DFT results

[DFT-r2SCAN] ThNiIn (space group P-62m): energy below which phonons contribute half of the electrical resistivity at 77 K = 8.8 meV
[DFT-r2SCAN] Ni₃PtSi₄ (space group P2₁/m): energy below which phonons contribute half of the electrical resistivity at 77 K = 15 meV